DFT results

TiAuAl (P63/mmc)
functional: DFT-r2SCAN
bulk modulus: 137 GPa